Computed values

Task: estimate the the study of a defect (r2SCAN+rVV10, along one configuration coordinate) result for Rb on Sr's site in Sr3Te2Br2 (R-3m).
Answer: room-temperature spectral width of the acceptor emission 0.38 eV and defect electron-phonon coupling strength (Huang-Rhys S) 27.2

Q: What does the study of a defect (r2SCAN, along one configuration coordinate) give for N substituting for O (N_O) in HfZrO2Se2 (P21, monoclinic)?
A: The room-temperature spectral width of the acceptor emission is 0.39 eV and the defect electron-phonon coupling strength (Huang-Rhys S) is 16.0.